First-principles data

r2SCAN run on Pd3PtSb2 (Cmc21, orthorhombic) finished: volume-normalised absorption cross-section of a small spherical particle in water over 400–700 nm = 17 μm²/μm³, volume-normalised absorption cross-section of a small spherical particle in water over 700–1350 nm = 4.2 μm²/μm³
r2SCAN+SOC run on Nb2Ga (P-62m, hexagonal) finished: N(E) within ~0.2 eV of E_F = 0.590 states/eV per atom
r2SCAN run on Co2HfGe (Fm-3m, cubic) finished: volume-normalised absorption cross-section of a small spherical particle in water over 400–700 nm = 7.3 μm²/μm³, volume-normalised absorption cross-section of a small spherical particle in water over 700–1350 nm = 2.5 μm²/μm³
r2SCAN run on (010) La3Ni4Al2 surface (C2/m, monoclinic), La3Ni4Al2-terminated, with La3Ni4Al2 beneath finished: half the trace of the surface stress tensor (tensile positive) = 1.9 N/m